First-principles data

crystal	space group	functional	remark	result
Mn4TiSnO8	I-4m2	PBE+U	-	total magnetic moment 0.00 μB per formula unit
SrCo2GeO6	Cmcm	r2SCAN+U	-	magnetic moment per formula unit 0.00 μB
NaSn6Ge24MoTe32	Cm	r2SCAN+rVV10	the magnetic order is undecided	magnetic moment per formula unit 3.00 μB
Tl3In2Cl7	P1	optB86b-vdW	-	magnetic moment 0.00 μB/formula unit